With PBE0, we obtain for MgBeZn2O4 (space group I-42m) a cell volume (16 atoms) of 165.9 Å³ and a volume per atom of 10.37 Å³.
Calculations on Hf3Nb2Al3 (space group P6_3/mcm) with DFT-r2SCAN yield a unit-cell volume (16 atoms) of 301.3 Å³.